Computed values

We ran r²SCAN on the Si 2p level in gamma-Y2Si2O7 (P2_1/c) (reference: silicon, in space group 227) and found that its binding energy from the valence band top is 99.30 eV, its binding energy shift is 0.51 eV, its initial state part of the shift is -1.72 eV and its screening part of the shift is 2.23 eV.

When the Ge 3d5/2 level in Ba3GeO (Pnma) is calculated with HSE06, the binding energy from the valence band top is 27.25 eV.